MnNiCo2 [I4/mmm, #139] was studied in DFT (PBE), where its conventional cell volume equals 91.32 Å³ and its number of atoms in the cell equals 8.
Within DFT (PBEsol), ordered Mg0.5Cd0.5S0.5Se0.5 [R3m, #160] is found to have a volume of the unit cell (hexagonal axes, 12 atoms) of 239.0 Å³.